DFT-PBEsol run on TaMo [No. 166] finished: unit cell volume (hexagonal axes, 24 atoms) = 392.3 Å³
DFT-PBEsol run on TaRuPtPd [No. 47] finished: volume of the unit cell = 59.12 Å³, number of atoms in the cell = 4
DFT-PBEsol run on In₅PSb₄ [No. 82] finished: unit cell volume = 650.6 Å³, number of formula units Z = 2
DFT-PBEsol run on Sr₂TiPtO₆ [No. 127] finished: cell volume V = 240.5 Å³, number of formula units Z = 2, volume per atom = 12.03 Å³
DFT-PBEsol run on CaIr2In9 [P6/mmm] finished: cell volume V = 283.0 Å³, number of formula units Z = 1
PET-MAD-S 1.6 (machine-learned potential) run on Zr₂PbP [No. 194] finished: cell volume = 176.7 Å³, number of atoms in the cell = 8, volume per atom = 22.08 Å³
DFT (r2SCAN) run on SrCa2Au [Pnma] finished: conventional cell volume = 562.9 Å³, number of formula units Z = 4
rev-vdW-DF2 run on molybdenum diphosphide [No. 227] finished: volume of the conventional unit cell = 1131 Å³, number of formula units Z = 8
DFT (r2SCAN) run on Ca₃Tc₄Ru₂Si₆ [No. 139] finished: unit cell volume (Z = 2) = 516.9 Å³
DFT (r2SCAN) run on Ba₃NpTi₂O₉ [No. 164] finished: conventional cell volume (15 atoms) = 211.6 Å³, volume per atom = 14.11 Å³
MACE-MPA-0 (machine-learned potential) run on Ga2AlP3 [Cc] finished: cell volume (Z = 4) = 503.0 Å³
DFT (r2SCAN) run on Ga₄GeBi₂Se [No. 121] finished: volume of the unit cell = 445.1 Å³, number of atoms in the cell = 16
DFT (r2SCAN) run on YPd₂Al₃ [No. 191] finished: unit cell volume = 104.6 Å³, number of formula units Z = 1
DFT-PBEsol run on Na₂ZnSnS₄ [No. 121] finished: conventional cell volume (16 atoms) = 392.0 Å³
MACE-MPA-0 (machine-learned potential) run on ZrNb₃O₈ [No. 21] finished: unit cell volume (24 atoms) = 320.0 Å³
DFT (r2SCAN) run on WNb₂Mo₃ [No. 38] finished: unit cell volume = 196.5 Å³, number of formula units Z = 2
DFT (r2SCAN) run on BaPdRuGe₂ [No. 119] finished: volume of the conventional unit cell (10 atoms) = 217.4 Å³
EAM (force field) run on Fe7Pt [P4/mmm] finished: unit cell volume (Z = 1) = 92.53 Å³
PET-OMat-S (machine-learned potential) run on Ag₂CuInS₄ [No. 42] finished: volume of the unit cell (32 atoms) = 718.6 Å³
GFN1-xTB (tight binding) run on AlIn3NP3 [Cm] finished: cell volume V (Z = 2) = 359.3 Å³, volume per atom = 22.46 Å³
PET-MAD-S 1.6 (machine-learned potential) run on CaZn₂Sb₂ [No. 164] finished: volume of the unit cell (5 atoms) = 127.2 Å³
DFT (r2SCAN) run on titanium trialuminide [No. 139] finished: unit cell volume (Z = 8) = 498.9 Å³
DFT (r2SCAN) run on SrAuP [No. 187] finished: unit cell volume = 208.3 Å³, number of atoms in the cell = 9
optB86b-vdW run on tetragonal yttrium oxide fluoride finished: unit-cell volume = 80.16 Å³, number of atoms in the cell = 6
DFT-PBEsol run on ZnNbF6 [P312] finished: unit cell volume = 103.0 Å³, number of atoms in the cell = 8
DFT (LDA) run on Ge₂CO₆ [No. 21] finished: volume of the unit cell = 225.6 Å³, number of formula units Z = 2, volume per atom = 12.53 Å³
DFT (r2SCAN) run on Ca₂Ge₂Si [No. 12] finished: cell volume V = 458.2 Å³, number of formula units Z = 4
DFT-PBE run on U3IrPt2Sn3 [P-6] finished: volume of the conventional unit cell (9 atoms) = 197.7 Å³
DFT (r2SCAN) run on WMoN2 [Cc] finished: volume of the unit cell = 326.1 Å³, number of formula units Z = 8
PET-OMat-S (machine-learned potential) run on CuInSTe [I212121] finished: unit cell volume (Z = 4) = 418.8 Å³
PET-MAD-S 1.6+D3(BJ) (machine-learned potential) run on Zn₄Zr₂SiGeN₈ [No. 1] finished: conventional cell volume = 191.8 Å³, number of atoms in the cell = 16
DFT (r2SCAN) run on TbAuGe₂ [No. 71] finished: unit cell volume = 656.6 Å³, number of formula units Z = 8